Calculated properties

We ran r²SCAN+U on Sr3YFe2O9 (strontium yttrium iron oxide) (P-3m1) and found that its spectral position of the reflectivity minimum is 550 nm and its reflectance R(λ_dip) is 15 %.
We ran r²SCAN+rVV10 on LaTiAs2 (lanthanum titanium arsenide) (P-3m1) and found that its formation energy per atom is -1.20 eV per atom.